Calculated properties

Electrons in the conduction band of monoclinic TaGaO4 [C2/m] was studied in HSE06 + SOC, where its Seebeck coefficient at 900 K (doping 1e+18 per cm³) equals -722 μV/K, its Seebeck coefficient at 900 K (doping 1e+19 per cm³) equals -524 μV/K, its Seebeck coefficient at 900 K (doping 1e+20 per cm³) equals -328 μV/K and its Seebeck coefficient at 900 K (doping 1e+21 per cm³) equals -148 μV/K. Electrons in the conduction band of monoclinic ZrSi2O6 [C2/c] was studied in r2SCAN + SOC (remark: The electrons are so heavy that they may hop rather than move in bands, which the calculation assumes), where its Seebeck coefficient at 900 K (doping 1e+18 per cm³) equals -847 μV/K, its Seebeck coefficient at 900 K (doping 1e+19 per cm³) equals -649 μV/K, its Seebeck coefficient at 900 K (doping 1e+20 per cm³) equals -450 μV/K and its Seebeck coefficient at 900 K (doping 1e+21 per cm³) equals -251 μV/K. Within HSE06 + SOC, electrons in the conduction band of orthorhombic InBa2SbS5 [Cmc2_1] is found to have a Seebeck coefficient at 900 K (doping 1e+18 per cm³) of -675 μV/K, a Seebeck coefficient at 900 K (doping 1e+19 per cm³) of -476 μV/K, a Seebeck coefficient at 900 K (doping 1e+20 per cm³) of -279 μV/K and a Seebeck coefficient at 900 K (doping 1e+21 per cm³) of -88 μV/K. Electrons in the conduction band of tetragonal Al2TeS2 [I4_1md] was studied in r2SCAN + SOC, where its Seebeck coefficient at 900 K (doping 1e+18 per cm³) equals -713 μV/K, its Seebeck coefficient at 900 K (doping 1e+19 per cm³) equals -515 μV/K, its Seebeck coefficient at 900 K (doping 1e+20 per cm³) equals -322 μV/K and its Seebeck coefficient at 900 K (doping 1e+21 per cm³) equals -146 μV/K. Within HSE06 + SOC, valence-band holes in tetragonal HfGeTe [P4/nmm] is found to have a Seebeck coefficient at 900 K (doping 1e+21 per cm³) of 9 μV/K. Electrons in Ga2TaSbO8 [Cmmm] was studied in r2SCAN + SOC, where its Seebeck coefficient at 900 K (doping 1e+18 per cm³) equals -667 μV/K, its Seebeck coefficient at 900 K (doping 1e+19 per cm³) equals -470 μV/K, its Seebeck coefficient at 900 K (doping 1e+20 per cm³) equals -278 μV/K and its Seebeck coefficient at 900 K (doping 1e+21 per cm³) equals -115 μV/K. Valence-band holes in monoclinic V2SrO6 [C2/c] was studied in r2SCAN + SOC (remark: The holes are so heavy that they may hop rather than move in bands, which the calculation assumes), where its Seebeck coefficient at 900 K (doping 1e+18 per cm³) equals 913 μV/K, its Seebeck coefficient at 900 K (doping 1e+19 per cm³) equals 714 μV/K, its Seebeck coefficient at 900 K (doping 1e+20 per cm³) equals 516 μV/K and its Seebeck coefficient at 900 K (doping 1e+21 per cm³) equals 319 μV/K. Within r2SCAN + SOC, electrons in Ag2Al2GeO6 [C2/m] is found to have a Seebeck coefficient at 900 K (doping 1e+18 per cm³) of -568 μV/K, a Seebeck coefficient at 900 K (doping 1e+19 per cm³) of -371 μV/K and a Seebeck coefficient at 900 K (doping 1e+20 per cm³) of -185 μV/K. Electrons in the conduction band of monoclinic W2InNaO8 [P2/c] was studied in HSE06 + SOC (remark: The electrons are so heavy that they may hop rather than move in bands, which the calculation assumes), where its Seebeck coefficient at 900 K (doping 1e+18 per cm³) equals -825 μV/K, its Seebeck coefficient at 900 K (doping 1e+19 per cm³) equals -626 μV/K, its Seebeck coefficient at 900 K (doping 1e+20 per cm³) equals -428 μV/K and its Seebeck coefficient at 900 K (doping 1e+21 per cm³) equals -226 μV/K. Valence-band holes in monoclinic AlAgP2S6 [C2] was studied in HSE06 + SOC, where its Seebeck coefficient at 900 K (doping 1e+18 per cm³) equals 738 μV/K, its Seebeck coefficient at 900 K (doping 1e+19 per cm³) equals 540 μV/K, its Seebeck coefficient at 900 K (doping 1e+20 per cm³) equals 345 μV/K and its Seebeck coefficient at 900 K (doping 1e+21 per cm³) equals 162 μV/K. Electrons in the conduction band of rhombohedral CrLi2O4 [R-3] was studied in r2SCAN + SOC (remark: The electrons are so heavy that they may hop rather than move in bands, which the calculation assumes), where its Seebeck coefficient at 900 K (doping 1e+18 per cm³) equals -886 μV/K, its Seebeck coefficient at 900 K (doping 1e+19 per cm³) equals -688 μV/K, its Seebeck coefficient at 900 K (doping 1e+20 per cm³) equals -490 μV/K and its Seebeck coefficient at 900 K (doping 1e+21 per cm³) equals -290 μV/K. Within HSE06 + SOC, electrons in the conduction band of triclinic Sc2SiO7C [P-1] is found to have a Seebeck coefficient at 900 K (doping 1e+18 per cm³) of -797 μV/K, a Seebeck coefficient at 900 K (doping 1e+19 per cm³) of -598 μV/K, a Seebeck coefficient at 900 K (doping 1e+20 per cm³) of -400 μV/K and a Seebeck coefficient at 900 K (doping 1e+21 per cm³) of -200 μV/K.